Computed values

Task: estimate the r2SCAN result for NiCuSn2 (space group P-3m1, No. 164).
Answer: resistivity times mean free path, ρλ (in the basal plane) 8.592 10⁻¹⁶ Ω m² and resistivity times mean free path, ρλ (along c) 12.23 10⁻¹⁶ Ω m²